Formula & Symmetry & Functional & Remark & Energy of formation [eV per atom] \\
\hline
tetragonal TiW$_{2}$Ir & P4$_{2}$/mmc, #131 & DFT-HSE06 & doubtful: it includes the strain energy of another functional's geometry & -0.3 \\
InGaY2N4 & R3m & r²SCAN+rVV10+SOC & - & -0.9 \\
cubic TiIrBe$_{2}$ & Fm-3m, #225 & DFT (LDA) & - & -0.6 \\
monoclinic Sb$_{3}$AsTe$_{6}$ & Cm, #8 & r²SCAN+D4 & - & -0.1 \\